Simulation summary

Q: What does r2SCAN give for Ga₂In₂La₃ (C2/m)?
A: The Ga quadrupolar coupling magnitude is 10.8 MHz and the highest nuclear quadrupole resonance frequency of gallium is 5.97 MHz.

Q: What does r²SCAN+rVV10 give for Y₂TeSeS (C2/m)?
A: The S quadrupolar coupling magnitude is 1.13 MHz and the highest nuclear quadrupole resonance frequency of sulfur is 0.607 MHz.